{"compound": "VClF", "space_group": "C2/m", "method": "r2SCAN+U+rVV10", "net spin moment [μB per atom]": 0.00}